Compound	Space group	Functional	Result
Ta2MoPd9	P4/mmm	DFT (PBEsol)	unit cell volume 179.9 Å³; number of atoms in the cell 12
dibarium nitride (Ba2N)	R-3m	PET-OMat-S (machine-learned potential)	volume of the conventional unit cell (hexagonal axes) 321.9 Å³; number of atoms in the cell 9
CuNbB4	R-3m	DFT (r2SCAN)	unit cell volume (hexagonal axes, 18 atoms) 172.4 Å³
PtTiO4	I41md	SG4	conventional cell volume (Z = 4) 255.7 Å³
CdZnTeSe	Pmm2	DFT (PBE)	cell volume V 118.3 Å³; number of formula units Z 1; volume per atom 29.59 Å³
matlockite (PbFCl)	-	DFT (PBE)	volume of the conventional unit cell 126.4 Å³; number of formula units Z 2
NiCo2Fe3	Cmmm	PET-OMat-S (machine-learned potential)	conventional cell volume (Z = 2) 137.4 Å³
Y4AgZn3	R-3m	DFT (r2SCAN)	conventional cell volume (hexagonal axes, Z = 3) 550.6 Å³; volume per atom 22.94 Å³